Simulation summary

r2SCAN+U, by a search for non-collinear orders gives ReW2CrSrNa3O12 (space group P1, triclinic) a net moment with spins free to turn of 0.00 μB per formula unit.